1. Ba2Zn5Ge3 in Ibam: r2SCAN meta-GGA volume per atom 21.5 Å³ per atom
2. ZrTiCuIn in P4mm: DFT (PBEsol) volume per atom 17.5 Å³ per atom
3. C7H8MnO7 in P3221: r2SCAN+rVV10 volume per atom 10.9 Å³ per atom
4. YZn2Al in P63/mmc: BLYP volume per atom 20.2 Å³ per atom
5. RbTi10O2N9 in R-3m: r2SCAN meta-GGA volume per atom 10.1 Å³ per atom
6. MgHfZn2 in Fm-3m: DFT (PBEsol) volume per atom 16.9 Å³ per atom
7. Cd6S5Te in R3, under 3 GPa: Stillinger-Weber (force field) volume per atom 25.0 Å³ per atom
8. Rh2Ir in Immm: r2SCAN meta-GGA volume per atom 13.9 Å³ per atom
9. Zn3Hg5Se4Te4 in Cm, Cm order with 58% unlike pairs: DFT (PBEsol) volume per atom 29.1 Å³ per atom
10. CrCu47Sn16 in Cm: r2SCAN meta-GGA volume per atom 14.1 Å³ per atom
11. ScZr6In in P4/mmm: r2SCAN meta-GGA volume per atom 23.0 Å³ per atom
12. Fr2NaLaCl6 in Fm-3m: r2SCAN+rVV10 volume per atom 32.8 Å³ per atom